DFT results

| formula | symmetry | case | functional | volume per atom [Å3/atom] |
|---|---|---|---|---|
| La4Au3Cu | Pmm2 | - | PBEsol | 26.0 |
| Cd4HgS4Te | Cm | +0.8% biaxial strain in the (001) plane | HSE06 | 27.5 |